DFT results

[PBEsol] SrReO3 in C2/m: volume of the conventional unit cell = 301.2 Å³, number of atoms in the cell = 20
[HSE06] Ca2IrBiO6 in R-3 (remark: doubtful: the run may have ended in a false, metastable or unconverged electronic or spin state): cell volume (hexagonal axes) = 381.0 Å³, number of atoms in the cell = 30
[BEEF-vdW] CaAuP in P6_3/mmc: volume of the conventional unit cell (6 atoms) = 130.0 Å³
[MACE-MPA-0 (machine-learned potential)] C15 CaNi2: conventional cell volume (Z = 8) = 371.1 Å³